Simulation summary

## In₂MoO₈Sn (Cmmm)
HSE results
calculated Eg: 2.3 eV

## AuBeLiZr (F-43m)
PBE0 results
calculated Eg: 1.8 eV

## MnMoSc₂ (P4mm), (110)-oriented surface, film 6.4 angstroms in thickness
HSE results
calculated Eg: 0.0 eV

## AgP2 (P21/c)
HSE results
calculated Eg: 1.2 eV

## Mg3Ta6O11 (P-3m1)
GW (G0W0 from r²SCAN) results
calculated Eg: 1.4 eV

## MoO₆PoZn (P2₁2₁2)
HSE results
calculated Eg: 4.0 eV

## Cu2CrS4 (P-42m), +1% biaxial strain in the (001) plane
r²SCAN+rVV10 results
calculated Eg: 0.4 eV

## HfNTa₂ (P4/nmm)
HSE results
calculated Eg: 0.0 eV

## CsInVCl6 (P312), spins up-up-down-down
HSE results
calculated Eg: 2.4 eV

## CoRuSc₄ (I422), P = 4 GPa
MS-B86bl results
calculated Eg: 0.0 eV

## BaMg₂O₁₄Si₄Sr₃ (Cm)
HSE results
calculated Eg: 6.3 eV

## Si₆Sr₅ (Cmmm)
r²SCAN results
calculated Eg: 0.0 eV

## BaPb2Br6 (P-31m)
HSE results
calculated Eg: 4.1 eV

## 2H delafossite silver aluminium oxide, biaxially strained by +1.5% in the (11-20) plane, cell otherwise fixed
HSE results
calculated Eg: 2.7 eV
experimental value: unstrained AgAlO2 (β, cristobalite type): band gap = 2.83 eV

## BaCaPI (R3m)
HSE results
calculated Eg: 2.1 eV

## K2MnH5 (P4/mmm)
r²SCAN results
calculated Eg: 0.8 eV